## RuO2 (space group P42/mnm)
PBE results
electronic DOS in a window of about ±0.2 eV centered on the Fermi energy: 0.601 states/eV per atom

## hcp Cd (space group P63/mmc), at 1 GPa
r2SCAN results
electronic DOS in a window of about ±0.2 eV centered on the Fermi energy: 0.201 states/eV per atom
avg. Fermi velocity vF: 15.11 10⁵ m/s

## BGaP3Sb (space group P3m1), lattice parameters set to GaAlBP3 values
LAK results
electronic DOS in a window of about ±0.2 eV centered on the Fermi energy: 0.432 states/eV per atom

## CaCuO2 (space group P4/mmm), at 20 GPa
PBE results
electronic DOS in a window of about ±0.2 eV centered on the Fermi energy: 0.167 states/eV per atom
avg. Fermi velocity vF: 6.822 10⁵ m/s
unscreened plasma energy averaged over polarisation directions: 4.508 eV
Drude plasma frequency for light polarized in the basal plane: 5.489 eV
Drude plasma frequency for light polarized along c: 0.830 eV
mean ρ0 × λ over crystal directions: 17.01 10⁻¹⁶ Ω m²

## NbPI (space group P-6m2)
optB88-vdW results
electronic DOS in a window of about ±0.2 eV centered on the Fermi energy: 1.095 states/eV per atom

## intermetallic PtAl2 (space group P-3m1)
r2SCAN results
electronic DOS in a window of about ±0.2 eV centered on the Fermi energy: 0.322 states/eV per atom
avg. Fermi velocity vF: 7.566 10⁵ m/s
unscreened plasma energy averaged over polarisation directions: 6.620 eV
Drude plasma frequency for light polarized in the basal plane: 6.306 eV
Drude plasma frequency for light polarized along c: 7.206 eV
mean ρ0 × λ over crystal directions: 10.73 10⁻¹⁶ Ω m²

## TiWMoAl (space group F-43m)
LDA results
electronic DOS in a window of about ±0.2 eV centered on the Fermi energy: 0.998 states/eV per atom
avg. Fermi velocity vF: 2.609 10⁵ m/s

## AgGa (space group P-6m2)
PBEsol results
remark: doubtful
electronic DOS in a window of about ±0.2 eV centered on the Fermi energy: 0.245 states/eV per atom

## Ni3C (nickel carbide) (space group P6322), lattice parameters set to Ni3N values
PBEsol results
electronic DOS in a window of about ±0.2 eV centered on the Fermi energy: 0.647 states/eV per atom

## C40 Si2Ta (space group P6222)
PBE results
electronic DOS in a window of about ±0.2 eV centered on the Fermi energy: 0.362 states/eV per atom

## TiTaC2 (titanium tantalum carbide) (space group R-3m)
LDA results
electronic DOS in a window of about ±0.2 eV centered on the Fermi energy: 0.287 states/eV per atom
avg. Fermi velocity vF: 6.857 10⁵ m/s

## HfNbC (hafnium niobium carbide) (space group R3m)
PBEsol results
electronic DOS in a window of about ±0.2 eV centered on the Fermi energy: 0.646 states/eV per atom
avg. Fermi velocity vF: 3.890 10⁵ m/s
shear modulus (VRH average): 50.82 GPa
polycrystalline Young's modulus (Hill): 139.6 GPa
single-crystal elastic constant C11: 331.5 GPa
single-crystal elastic constant C12: 118.2 GPa